First-principles data

DFT (r2SCAN) run on cristobalite-type BAsO4, (001)-plane biaxial strain: +1.5% finished: perpendicular strain ε⊥ along the (001) normal = -1.231 %
DFT (PBEsol) run on ordered Mg0.75Zn0.25O [I4/mmm], (001)-plane biaxial strain: +2.4% finished: perpendicular strain ε⊥ along the (001) normal = -1.738 %
DFT (PBEsol) run on rorisite (CaFCl) [P4/nmm], +1.5% biaxial strain in the (001) plane finished: perpendicular strain ε⊥ along the (001) normal = -1.830 %
DFT (PBEsol) run on ordered Mg0.5Hg0.5S [P-4m2], (001)-plane biaxial strain: +1% finished: perpendicular strain ε⊥ along the (001) normal = -1.611 %
DFT (PBEsol) run on NiSi3P4 [I-42m], (001)-plane biaxial strain: -3% finished: perpendicular strain ε⊥ along the (001) normal = 2.886 %
DFT (PBEsol) run on CsCl-type YZn, (001)-plane biaxial strain: -2% (remark: doubtful) finished: perpendicular strain ε⊥ along the (001) normal = 2.176 %
DFT (PBE) run on Tl-1201 (Ba2CuTlO5), (001)-plane biaxial strain: +3% finished: perpendicular strain ε⊥ along the (001) normal = -3.016 %
DFT (PBEsol) run on rutile GeO2 [P42/mnm], (001)-plane biaxial strain: +1.5% finished: perpendicular strain ε⊥ along the (001) normal = -0.881 %
DFT-LDA run on ZnIn2Te4 [I-4], +1% biaxial strain in the (001) plane finished: perpendicular strain ε⊥ along the (001) normal = -1.070 %
DFT (PBEsol) run on LaIrSi3 [I4mm], (001)-plane biaxial strain: +1% finished: perpendicular strain ε⊥ along the (001) normal = -0.767 %
DFT (PBEsol) run on B11 TiAg, (001)-plane biaxial strain: +1.5% finished: perpendicular strain ε⊥ along the (001) normal = -1.767 %